Calculated properties

PET-OMat-S (machine-learned potential) predicts that Al4Co6VMn [I4/mmm, No. 139] has a cell volume of 281.4 Å³, a number of formula units Z of 2 and a volume per atom of 11.72 Å³.